We ran DFT-r2SCAN on PbPtTi₆ in No. 115 and found that its volume of the unit cell is 274.1 Å³ and its number of atoms in the cell is 16.
We ran DFT-PBE on LuRb₃Cl₆ in No. 148 and found that its conventional cell volume (hexagonal axes) is 2287 Å³, its number of atoms in the cell is 60 and its volume per atom is 38.11 Å³.
When cubic InP in No. 216 is calculated with DFT-r2SCAN, the cell volume (8 atoms) is 205.9 Å³.
When Cu₂AgCo in No. 166 is calculated with DFT-PBEsol, the cell volume (hexagonal axes, Z = 3) is 151.1 Å³ and the volume per atom is 12.60 Å³.
We ran DFT-r2SCAN on SnGe₃C₂ in No. 156 and found that its volume of the unit cell is 101.9 Å³ and its number of formula units Z is 1.
We ran PET-MAD-S 1.6 (machine-learned potential) on CdMg₅O₆ in No. 12 and found that its unit cell volume is 239.1 Å³ and its number of formula units Z is 2.
When Cs6OCl4 in R-3c is calculated with DFT-PBE, the volume of the conventional unit cell (hexagonal axes, 66 atoms) is 2707 Å³.
We ran r2SCAN+rVV10 on MgSrRaP₂ in No. 36 and found that its conventional cell volume is 584.0 Å³ and its number of formula units Z is 4.
When TaZrLu₂N₄ in No. 10 is calculated with DFT-r2SCAN, the cell volume V is 97.02 Å³ and the number of atoms in the cell is 8.
When Ti5Se6 in R-3m is calculated with rev-vdW-DF2, the conventional cell volume (hexagonal axes, Z = 3) is 627.4 Å³.
We ran PET-MAD-S 1.6+D3(BJ) (machine-learned potential) on H₄Al₂Si₂O₉ in No. 1 and found that its cell volume V is 161.7 Å³ and its number of formula units Z is 1.
We ran DFT-r2SCAN on MnRhB2 in Amm2 and found that its cell volume is 75.04 Å³ and its number of atoms in the cell is 8.
We ran revPBE on zinc-blende AlP in No. 216 and found that its cell volume is 169.6 Å³ and its number of formula units Z is 4.
When Zr2V2C3 in C2/m is calculated with revTPSS, the cell volume (Z = 2) is 172.3 Å³ and the volume per atom is 12.31 Å³.
When Sn3S2Se in P4/mmm is calculated with DFT-r2SCAN, the cell volume is 304.8 Å³ and the number of atoms in the cell is 12.
We ran DFT-r2SCAN on KHf2V3O12 in R-3c and found that its volume of the unit cell (hexagonal axes, 108 atoms) is 1808 Å³.